Simulation summary

Q: What does r²SCAN+U give for tetragonal Ba3V2O7(0 0 1) (#139) (outermost layer BaO, subsurface VO2, from the bulk band edges) (remark: The ionisation energy lies outside the usual range, so it may be wrong)?
A: The surface ionization potential is 1.68 eV.

Q: What does r²SCAN+rVV10 give for orthorhombic Sb2Te2S(1 1 0) (#62) (outermost layer Te, subsurface Te, Sb and Sb, from the bulk band edges)?
A: The surface ionization potential is 5.02 eV.

Q: What does HSE give for monoclinic BiCuMgS3(1 0 0) (#11) (outermost layer S, subsurface Mg, from the bulk band edges)?
A: The surface ionization potential is 5.17 eV.

Task: estimate the r²SCAN+U result for monoclinic CaNiH3BP2O10(1 1 -1) (#15) (outermost layer O, subsurface H (out of HO) and BO2, from the bulk band edges).
Answer: surface ionization potential 7.24 eV

Task: estimate the MS-B86bl result for tetragonal Cs3ReO4(1 0 0) (#121) (d_slab = 16.8 Å).
Answer: surface ionization potential 2.57 eV

Task: estimate the GGA-PBEsol result for a 2D slab of SnInBiTe4 (uniaxial strain of +1% parallel to the shortest primitive vector) (remark: doubtful).
Answer: ionization potential 5.11 eV

Task: estimate the r²SCAN+rVV10 result for rhombohedral ZnInAsTe(11-20) (#160).
Answer: surface ionization potential 5.26 eV

Q: What does HSE give for orthorhombic Sr3AlSb3(1 0 0) (#64) (outermost layer 2 Sr, subsurface 2 Sb, from the bulk band edges)?
A: The surface ionization potential is 3.87 eV.

Q: What does r²SCAN give for orthorhombic Al3As2Sb(1 0 0) (#31) (d_slab = 12.4 Å)?
A: The surface ionization potential is 5.43 eV.

Q: What does HSE give for orthorhombic NaCdSb(1 0 0) (#62) (outermost layer Na, subsurface Cd, from the bulk band edges)?
A: The surface ionization potential is 3.20 eV.

Q: What does HSE give for a 2D slab of monoclinic In2HfSe3 (#11) (1-layer slab)?
A: The surface ionization potential is 4.43 eV.

Task: estimate the r²SCAN result for rhombohedral In3AlO6(21-34) (#148).
Answer: surface ionization potential 5.56 eV

Q: What does r²SCAN give for InN(10-10)?
A: The surface ionization potential is 5.23 eV.

Task: estimate the HSEsol result for a 2D slab of GeBiSbTe4 (remark: doubtful).
Answer: ionization potential 5.51 eV

Q: What does HSE give for monoclinic Cd3Zn2S3Te2(0 1 0) (#8) (d_slab = 6.3 Å)?
A: The surface ionization potential is 6.15 eV.

Task: estimate the r²SCAN result for a (100) slab of Ba2OHI (roughly 12 angstroms thick, using the ordered phase's crystallographic axes, outermost barium atoms replaced by calcium).
Answer: ionization potential 5.49 eV

Task: estimate the SCAN+rVV10 result for monoclinic YIrO4(0 0 1) (#14) (d_slab = 7.2 Å).
Answer: surface ionization potential 5.09 eV

Task: estimate the HSE result for cubic Sr2AlSbO6(1 1 1) (#225) (outermost layer half a plane of Al, subsurface SrO3, from the bulk band edges).
Answer: surface ionization potential 5.46 eV

Task: estimate the HSE result for monoclinic LiDyP4O12(0 0 1) (#15) (outermost layer half a plane of O, subsurface O, half a plane of O and P, from the bulk band edges) (remark: 4f levels left out).
Answer: surface ionization potential 11.03 eV

Q: What does r²SCAN give for layered hexagonal MgMoN2(10-11) (outermost layer Mg, subsurface Mo, from the bulk band edges)?
A: The surface ionization potential is 3.23 eV.

Task: estimate the rVV10 result for cubic SnPo(1 1 0) (#216) (d_slab = 12.7 Å).
Answer: surface ionization potential 4.71 eV

Q: What does HSE give for orthorhombic Na2Pd3O4(0 1 1) (#71) (outermost layer half a plane of Pd, subsurface O, from the bulk band edges)?
A: The surface ionization potential is 4.62 eV.

Task: estimate the HSE result for orthorhombic ScNbCo2Bi2(1 0 0) (#31) (outermost layer ScNbCo2Bi2, subsurface ScNbCo2Bi2, from the bulk band edges).
Answer: surface ionization potential 4.22 eV

Task: estimate the HSE result for the (11-20) surface of La3WO6(BO3) (P63) (ending in La over La and 2 O, from the bulk band edges).
Answer: surface ionization potential 5.94 eV